Compound	Space group	Case	Method	SCPH vibrational entropy S_vib at 1000 K (r2SCAN-corrected potential) [J/(mol K)]	Dynamical stabilization temperature (SCPH, r2SCAN-corrected potential) [K]	Lattice anharmonicity σ at 1000 K (SCPH with an r²SCAN-corrected force field, zero-point effects omitted)
Pt8Al	I4/mmm	temperature: 1000	self-consistent phonons (a learned potential corrected by r2SCAN, on DFT's structure as the potential relaxed it when warm)	618.3	0.0	0.37